compound & symmetry & theory & result \\
\hline
CaMgRh$_2$Ge$_2$ & P$\bar{3}$m1 & PET-OMat-S (machine-learned potential) & cell volume V (6 atoms) 110.9 Å³ \\
GeWO$_5$ & I4mm & SevenNet-l3i5 (machine-learned potential) & cell volume V 234.1 Å³; number of atoms in the cell 14 \\
NaLuO$_2$ & R$\bar{3}$m & PBEsol & cell volume V (hexagonal axes) 155.9 Å³; number of formula units Z 3; volume per atom 12.99 Å³ \\
GaBO$_2$S & Ima2 & MACE-MPA-0 (machine-learned potential) & cell volume V (20 atoms) 282.1 Å³ \\
ZrZn3 & P63/mmc & SevenNet-0 (machine-learned potential) & cell volume V (8 atoms) 132.2 Å³ \\
RbCu$_{16}$Hg$_7$Ge$_7$PS$_{32}$ & P$\bar{4}$2m & r2SCANh & cell volume V (Z = 1) 1283 Å³ \\
hexagonal ZnSe & - & PBE & cell volume V (Z = 2) 94.50 Å³ \\
MgHgSn$_2$As$_4$ & I$\bar{4}$ & r2SCAN & cell volume V 448.8 Å³; number of atoms in the cell 16 \\
PtGe$_4$ & P4/nbm & PBEsol & cell volume V (10 atoms) 175.8 Å³ \\
SiI$_4$ & I$\bar{4}$2m & LDA & cell volume V 384.4 Å³; number of atoms in the cell 10; volume per atom 38.44 Å³ \\
zinc-blende ZnS & F-43m & PBE+D3 & cell volume V 156.9 Å³; number of formula units Z 4 \\
chalcopyrite CuBSe2 & I-42d & r2SCAN+rVV10 & cell volume V 267.5 Å³; number of atoms in the cell 16 \\
Mo$_2$Pd & P2$_1$/m & r2SCAN & cell volume V (Z = 2) 91.68 Å³; volume per atom 15.28 Å³ \\
PbSnS$_3$ & Pnma & r2SCAN & cell volume V (20 atoms) 487.8 Å³ \\
Zr$_3$ZnGa$_3$ & Cmcm & r2SCAN & cell volume V (28 atoms) 514.4 Å³ \\
antifluorite Li2S & Fm-3m & vdW-DF3-opt2 & cell volume V (Z = 4) 181.7 Å³; volume per atom 15.14 Å³ \\
CuRuAl$_{12}$ & R$\bar{3}$ & PBEsol & cell volume V (hexagonal axes) 640.3 Å³; number of atoms in the cell 42 \\
V2MnFe & Fm-3m & r2SCAN & cell volume V 211.8 Å³; number of formula units Z 4; volume per atom 13.24 Å³ \\
Ti$_4$GaN$_2$S & P$\bar{6}$m2 & r2SCAN+rVV10 & cell volume V 99.63 Å³; number of formula units Z 1 \\
Zr$_5$InPb$_3$ & P6$_3$/mcm & r2SCAN & cell volume V (Z = 2) 412.9 Å³; volume per atom 22.94 Å³ \\
Bi & P63/mmc & PBEsol & cell volume V (2 atoms) 60.15 Å³ \\
Pt$_{12}$Si$_5$ & P4/n & r2SCAN & cell volume V 1008 Å³; number of formula units Z 4 \\
Ga2S5 & I4/m & r2SCAN & cell volume V 297.4 Å³; number of formula units Z 2 \\
NiVO$_3$ & P$\bar{1}$ & r2SCAN+U & cell volume V (Z = 2) 98.20 Å³ \\